DFT results

La2Pd4InSn3 (P-4m2)
functional: r2SCAN
spectral position of the reflectivity minimum: 440 nm
reflectance R(λ_dip): 30 %

Al3 Nb12 Zn1 (#47)
functional: r2SCAN
average atomic basin volume of niobium from Bader analysis: 17.9 Å^3
average atomic basin volume of zinc from Bader analysis: 16.5 Å^3
average atomic basin volume of aluminum from Bader analysis: 15.2 Å^3

Li2 O2 Pd1 (#71), N on the O site
functional: r2SCAN with HSE06 band edges
emission linewidth at room temperature for hole capture by the -1 charge state: 0.46 eV

Hg2W3MoSe6S2 (R-3m)
functional: r2SCAN+rVV10
formation energy from the elements: -0.60 eV atom⁻¹